formula, space group, method, elastic constant (C46) [GPa]
CuGa5Te8, C2, r²SCAN+rVV10 and r²SCAN, 0.0